Computed values

- Rb$_{2}$I$_{3}$Br in C2/m, at the lattice parameters of K$_{2}$I$_{3}$Br: DD-RSH-CAM calculated energy gap 4.24 eV
- Ag$_{2}$ZnSiS$_{2}$Te$_{2}$ in C2: DFT-r2SCAN average volume per atom 24.8 Å3/atom